- Bi31CmO16Se32 (space group P4mm): r²SCAN+rVV10 unit cell volume 1909 Å³, number of atoms in the cell 80
- TmIn (space group Pm-3m): r2SCAN cell volume 50.38 Å³, number of formula units Z 1